## SiO2 (C2221)
non-SCC DFTB (tight binding) results
cell volume V (Z = 8): 333.9 Å³
volume per atom: 13.91 Å³

## rhombohedral In<sub>5</sub>P<sub>2</sub>AsN<sub>2</sub> (R3m)
MACE-MPA-0 (machine-learned potential) results
volume of the conventional unit cell (hexagonal axes): 680.0 Å³
number of atoms in the cell: 30

## Y2BiO5 (P-1)
r²SCAN+rVV10 results
cell volume: 457.6 Å³
number of formula units Z: 4

## orthorhombic Cu<sub>6</sub>AlAg (Cmmm)
EAM (force field) results
remark: doubtful: it relaxed to a cell whose proportions differ from the given one's by over 8%
unit cell volume: 214.3 Å³
number of formula units Z: 2
volume per atom: 13.40 Å³